Computed values

compound & method & remark & result \\
\hline
Al$_{0.6875}$In$_{0.3125}$As/InP$_{0.375}$As$_{0.625}$ heterojunction, strained to InP (110) & HSE06 + spin-orbit coupling & - & electron barrier from the first layer into the second -0.639 eV; hole barrier from the first layer into the second -0.268 eV; calculated first layer's gap 1.633 eV; calculated second layer's gap 0.726 eV \\
SrGe$_{0.25}$Sn$_{0.75}$O$_{3}$/LaAlO$_{3}$ heterojunction, strained to NdGaO$_{3}$ (001) & a dielectric-dependent hybrid + spin-orbit coupling & this method failed a lab check: barrier for electrons & electron barrier from the first layer into the second 1.67 eV \\
Al$_{0.75}$In$_{0.25}$As/Al$_{0.0625}$Ga$_{0.9375}$As$_{0.1875}$Sb$_{0.8125}$ heterojunction, strained to In$_{0.375}$Al$_{0.625}$As (001) & HSE06 + spin-orbit coupling & - & electron barrier from the first layer into the second 0.0126 eV; hole barrier from the first layer into the second -1.14 eV; calculated first layer's gap 1.85 eV; calculated second layer's gap 0.726 eV \\
InSb0.625As0.375/In0.375Al0.5625Ga0.0625As0.25Sb0.75 heterojunction, strained to InSb0.625As0.375 (001) & HSE06 + spin-orbit coupling & a layer has next to no gap & electron barrier from the first layer into the second 0.694 eV; hole barrier from the first layer into the second 0.0592 eV; calculated first layer's gap -0.0267 eV; calculated second layer's gap 0.726 eV \\
InAs/In0.6875Al0.3125As0.75Sb0.25 on In0.625Al0.375As(001) & HSE06 + spin-orbit coupling & - & electron barrier from the first layer into the second 0.489 eV; hole barrier from the first layer into the second -0.120 eV; calculated first layer's gap 0.319 eV; calculated second layer's gap 0.688 eV \\
β-Al$_{1.25}$In$_{0.25}$Ga$_{0.5}$O$_{3}$/β-Ga$_{2}$O$_{3}$ heterojunction, strained to β-AlGaO$_{3}$ (010) & a dielectric-dependent hybrid + spin-orbit coupling & - & electron barrier from the first layer into the second -0.747 eV; calculated first layer's gap 6.11 eV; calculated second layer's gap 5.23 eV \\
Ga$_{0.375}$Al$_{0.625}$N/GaN heterojunction, strained to GaN (10$\bar{1}$0) & HSE06 + spin-orbit coupling & - & electron barrier from the first layer into the second -0.621 eV; calculated first layer's gap 4.294 eV; calculated second layer's gap 3.222 eV \\
Cd0.875Hg0.125S/Mg0.25Cd0.75S heterojunction, strained to Cd0.875Hg0.125S (001) & HSE06 + spin-orbit coupling & - & electron barrier from the first layer into the second 0.481 eV; hole barrier from the first layer into the second 0.222 eV; calculated first layer's gap 1.848 eV; calculated second layer's gap 2.552 eV \\
Zn0.5Mg0.5S0.375Se0.625/ZnSe on ZnSe(110) & HSE06 + spin-orbit coupling & - & electron barrier from the first layer into the second -0.242 eV; hole barrier from the first layer into the second -0.555 eV; calculated first layer's gap 3.120 eV; calculated second layer's gap 2.323 eV \\
AlP$_{0.75}$As$_{0.25}$/Ge heterojunction, strained to Ge (110) & HSE06 + spin-orbit coupling & this method failed a lab check: barrier for electrons & electron barrier from the first layer into the second 0.208 eV \\
In0.125Ga0.875N/Al0.25Ga0.75N on GaN(0001) & HSE06 + spin-orbit coupling & - & electron barrier from the first layer into the second 0.628 eV; calculated first layer's gap 2.746 eV; calculated second layer's gap 3.683 eV \\
In0.5Ga0.5As/In0.0625Al0.0625Ga0.875As on In0.25Al0.75As(001) & HSE06 + spin-orbit coupling & - & electron barrier from the first layer into the second 0.249 eV; hole barrier from the first layer into the second 0.0507 eV; calculated first layer's gap 0.727 eV; calculated second layer's gap 1.03 eV \\
InP/In0.625Ga0.375As0.625P0.375 on InP(001) & HSE06 + spin-orbit coupling & - & electron barrier from the first layer into the second -0.190 eV; hole barrier from the first layer into the second -0.323 eV; calculated first layer's gap 1.384 eV; calculated second layer's gap 0.871 eV \\
In0.3125Al0.0625Ga0.625As/Al0.5625Ga0.4375As0.375P0.625 on GaAs(001) & HSE06 + spin-orbit coupling & - & electron barrier from the first layer into the second 0.269 eV; hole barrier from the first layer into the second 0.579 eV; calculated first layer's gap 1.000 eV; calculated second layer's gap 1.848 eV \\
AlP0.5As0.5/In0.4375Ga0.5625As0.1875P0.8125 heterojunction, strained to AlP0.5As0.5 (001) & HSE06 + spin-orbit coupling & - & electron barrier from the first layer into the second 0.233 eV; hole barrier from the first layer into the second -0.503 eV; calculated first layer's gap 2.06 eV; calculated second layer's gap 1.79 eV \\
Si0.53125Ge0.34375Sn0.125/Ge on Si0.25Ge0.75(001) & HSE06 + spin-orbit coupling & - & electron barrier from the first layer into the second 0.162 eV; hole barrier from the first layer into the second -0.242 eV; calculated first layer's gap 0.784 eV; calculated second layer's gap 0.704 eV \\
InP$_{0.9375}$As$_{0.0625}$/InP$_{0.6875}$As$_{0.3125}$ heterojunction, strained to InP (001) & HSE06 + spin-orbit coupling & - & electron barrier from the first layer into the second -0.119 eV; hole barrier from the first layer into the second -0.170 eV; calculated first layer's gap 1.309 eV; calculated second layer's gap 1.020 eV \\
Ga$_{0.625}$In$_{0.375}$As/Ga$_{0.125}$In$_{0.875}$As heterojunction, strained to InP (001) & HSE06 + spin-orbit coupling & - & electron barrier from the first layer into the second -0.167 eV; hole barrier from the first layer into the second -0.065 eV; calculated first layer's gap 0.602 eV; calculated second layer's gap 0.369 eV \\
InAs/Hg0.0625Cd0.9375Se on GaSb(110) & HSE06 + spin-orbit coupling & this method failed a lab check: barrier for electrons & electron barrier from the first layer into the second 0.263 eV \\
Ga$_{0.0625}$In$_{0.9375}$As/Ga$_{0.0625}$Al$_{0.9375}$Sb heterojunction, strained to GaSb (001) & HSE06 + spin-orbit coupling & - & electron barrier from the first layer into the second 1.397 eV; hole barrier from the first layer into the second -0.214 eV; calculated first layer's gap 0.241 eV; calculated second layer's gap 1.423 eV \\
PbHfO$_{3}$/LaLu$_{0.25}$Sc$_{0.75}$O$_{3}$ heterojunction, strained to KTaO$_{3}$ (001) & a dielectric-dependent hybrid + spin-orbit coupling & this method failed a lab check: barrier for electrons & electron barrier from the first layer into the second 2.679 eV \\
Ga$_{0.6875}$In$_{0.3125}$As/In$_{0.1875}$Ga$_{0.8125}$As$_{0.75}$Sb$_{0.25}$ heterojunction, strained to GaAs (001) & HSE06 + spin-orbit coupling & - & electron barrier from the first layer into the second 0.178 eV; hole barrier from the first layer into the second -0.331 eV; calculated first layer's gap 0.878 eV; calculated second layer's gap 0.726 eV \\
Hg0.125Cd0.5625Mg0.3125Te/Hg0.0625Mg0.9375Te on CdTe(001) & HSE06 + spin-orbit coupling & - & electron barrier from the first layer into the second 0.760 eV; hole barrier from the first layer into the second 0.443 eV; calculated first layer's gap 1.48 eV; calculated second layer's gap 2.68 eV \\
Ga$_{0.25}$Al$_{0.75}$As/GaSb$_{0.1875}$As$_{0.8125}$ heterojunction, strained to GaAs (001) & HSE06 + spin-orbit coupling & - & electron barrier from the first layer into the second -0.227 eV; hole barrier from the first layer into the second -0.744 eV; calculated first layer's gap 1.961 eV; calculated second layer's gap 0.989 eV \\